Computed values

At the PET-OMat-S (machine-learned potential) level, Fe7Pd in Im-3m shows a unit cell volume of 196.6 Å³ and a number of atoms in the cell of 16.
According to r2SCAN, Li3TlCl6 in R3 has a volume of the unit cell (hexagonal axes) of 637.5 Å³ and a number of atoms in the cell of 30.